First-principles data

According to r²SCAN, TiSn3F12 (P-1) has a magnetic moment per formula unit of 0.00 μB.

According to r2SCAN+rVV10, NaEuS2 (R-3m) (remark: the magnetic order is undecided) has a magnetic moment per formula unit of 6.0 μB.

According to r²SCAN, orthorhombic V2Co3Ni3 intermetallic (No. 47) (remark: doubtful) has a magnetic moment per formula unit of 0.73 μB.

At the r²SCAN level, triclinic CuTa2O6 (copper(II) tantalate) (No. 2) shows a magnetic moment per formula unit of 0.00 μB.

At the r²SCAN level, LaSb2O4Cl (P4/mmm) shows a magnetic moment per formula unit of 0.00 μB.

At the r²SCAN level, tetragonal zirconium nitride Zr8N5 (No. 115) shows a magnetic moment per formula unit of 0.00 μB.

According to r²SCAN, orthorhombic W2SiB2 (No. 65) has a magnetic moment per formula unit of 0.00 μB.

According to r²SCAN, orthorhombic titanium ruthenium oxide Ti2RuO6 (No. 51) has a magnetic moment per formula unit of 0.07 μB.

At the r²SCAN level, cubic HgTl intermetallic (No. 221) shows a magnetic moment per formula unit of 0.00 μB.

According to r²SCAN, cubic yttrium manganese sulfide Y6MnS8 (No. 225) has a magnetic moment per formula unit of 0.00 μB.

At the GGA-PBEsol level, triclinic Mg2B2O5 (dimagnesium diborate) (No. 2) shows a magnetic moment per formula unit of 0.00 μB.

At the r2SCAN+rVV10 level, monoclinic Ag2HfGeO5 (No. 14) shows a magnetic moment per formula unit of 0.00 μB.

According to r2SCAN+U, ScTiO3 (R-3) has a magnetic moment per formula unit of 0.00 μB.

At the LAK level, heazlewoodite (trinickel disulphide) shows a magnetic moment per formula unit of 0.00 μB.

According to mBEEF, monoclinic gold cobalt tin sulfide Au4CoSn2S7 (No. 5) (remark: not the ground state) has a magnetic moment per formula unit of 3.00 μB.

According to r²SCAN, Mn3FeIr12 (P4/mmm) has a magnetic moment per formula unit of 0.86 μB.